Compound; Symmetry; Theory; Remark; Result
zinc manganese phosphide ZnMnP; P4/nmm; HSE06; doubtful: it relaxed to a cell whose proportions differ from the given one's by over 8%; unit cell volume (Z = 2) 95.31 Å³
rutile FeF2; P42/mnm; GGA-PBEsol; -; unit cell volume (6 atoms) 71.05 Å³